| Compound | Space group | Case | Theory | Theoretical bandgap energy [eV] |
|---|---|---|---|---|
| YWO4 | Cmmm | biaxially strained by -2% in the (001) plane | DFT (PBEsol) | 0.00 |